{"compound": "WVC", "space_group": "I-4m2, #119", "method": "DFT (LDA)", "formation energy [eV per atom]": -0.20}
{"compound": "LiRhSe2", "space_group": "P-3m1", "method": "r2SCAN+rVV10", "density [g/cm³]": 6.27, "energy above competing phases [meV/atom]": -3, "cohesive energy [eV/atom]": 4.07}